DFT results

Calculations on VRhSi (Pnma) with r2SCAN (remark: metallic, and in good metals electrons carry most of the heat) yield a K/μ of 2.02, a compressional wave velocity of 6.54 km/s, a transverse sound velocity of 3.57 km/s, an average speed of sound of 3.98 km/s, a T_Debye of 495 K and a minimum phonon thermal conductivity of 1.3 W/m·K.

With r2SCAN, we obtain for cubic K2Sn2O3 a K/μ of 1.40, a compressional wave velocity of 3.54 km/s, a transverse sound velocity of 2.14 km/s, an average speed of sound of 2.37 km/s, a T_Debye of 256 K and a minimum phonon thermal conductivity of 0.57 W/m·K.